DFT results

Task: estimate the r2SCAN with HSE06 band edges result for Mg_i in inverse spinel magnesium orthostannate (space group Imma, No. 74) (at the allowed chemical potentials that minimize its formation energy) (remark: further charges may be stable).
Answer: formation energy with Fermi level at valence band top (charge +2) -3.30 eV

Task: estimate the r2SCAN with HSE06 band edges result for N_Se in scandium(III) selenide (Sc2Se3) (space group C2/m, No. 12) (most favourable growth environment for this defect, position 4i, (x, y, z) = (0.26, 0, 0.75)).
Answer: formation energy with Fermi level at valence band top (charge +1) 2.84 eV, formation energy with Fermi level at valence band top (charge 0) 2.09 eV and formation energy with Fermi level at valence band top (charge -1) 2.10 eV